Computed values

HSE06 predicts that TaRh₃ (P6₃/mmc) has a unit cell volume of 113.9 Å³ and a number of formula units Z of 2.
r2SCAN+rVV10 gives CuInSiSe₄ (I4̄) a unit cell volume (Z = 2) of 344.5 Å³.
r2SCAN predicts that rock-salt yttrium monoantimonide (Fm3̄m) has a unit cell volume of 239.7 Å³ and a number of atoms in the cell of 8.
PBEsol predicts that PtIrNi₂Si₂ (P3m1) has a unit cell volume (Z = 1) of 77.33 Å³.
PBEsol predicts that KLi2LaP2 (P-3m1) has a unit cell volume of 134.9 Å³ and a number of atoms in the cell of 6.
MACE-MPA-0 (machine-learned potential) predicts that Hf₂ZrNbO₈ (Pmm2) has a unit cell volume (Z = 1) of 135.5 Å³.
r2SCAN predicts that Zr₂Mo₂C₃ (R3̄m) has a unit cell volume (hexagonal axes) of 267.1 Å³, a number of atoms in the cell of 21 and a volume per atom of 12.72 Å³.
SG4 predicts that Zr₂MoSi₂ (P4/mbm) has a unit cell volume of 167.4 Å³, a number of atoms in the cell of 10 and a volume per atom of 16.74 Å³.
r2SCAN+rVV10 predicts that C₆H₁₁Cl₅OZr (P1̄) has a unit cell volume of 635.5 Å³, a number of atoms in the cell of 48 and a volume per atom of 13.24 Å³.
PET-OMAD-S (machine-learned potential) gives Cd₃SeTe₂ (I4̄m2) a unit cell volume (12 atoms) of 385.4 Å³.
r2SCAN gives D024 ZrPt₃ a unit cell volume of 260.5 Å³, a number of formula units Z of 4 and a volume per atom of 16.28 Å³.
PBEsol predicts that Ni₅AuPd₂ (Cmmm) has a unit cell volume (16 atoms) of 198.4 Å³.
r2SCAN+rVV10 predicts that mercurous sulphate (P2/c) has a unit cell volume of 229.3 Å³ and a number of formula units Z of 2.
r2SCAN+U gives rhombohedral lanthanum orthochromite a unit cell volume (hexagonal axes) of 352.8 Å³ and a number of formula units Z of 6.
r2SCAN gives SmNi2As2 (P4/nmm) a unit cell volume (10 atoms) of 162.1 Å³.
HSE06 predicts that Sn₂GaO (R3m) has a unit cell volume (hexagonal axes, Z = 3) of 260.5 Å³.
LDA gives L12 ScPd₃ (Pm3̄m) a unit cell volume of 59.48 Å³ and a number of atoms in the cell of 4.
r2SCAN+rVV10 predicts that Sc₂V₃Sb₄ (P1̄) has a unit cell volume (36 atoms) of 774.0 Å³.
r2SCAN+rVV10 predicts that KRuCl₆ (R3̄) has a unit cell volume (hexagonal axes, 24 atoms) of 589.2 Å³.
r2SCAN+rVV10 predicts that Cs₃RbBiH (Cmc2₁) has a unit cell volume (Z = 4) of 1067 Å³.
PBEsol predicts that Ba₅Sr₂ (R3̄m) has a unit cell volume (hexagonal axes, Z = 3) of 1180 Å³.
r2SCAN gives ordered InAs₀.₂₅Sb₀.₇₅ (Pc) a unit cell volume of 536.0 Å³ and a number of atoms in the cell of 16.
HSE06 predicts that MgCd₂Se₃ (P3̄m1) has a unit cell volume (6 atoms) of 132.9 Å³.
PET-OMAD-S+D3(BJ) (machine-learned potential) predicts that SbGa3Se4Te2 (Cm) has a unit cell volume (20 atoms) of 520.2 Å³.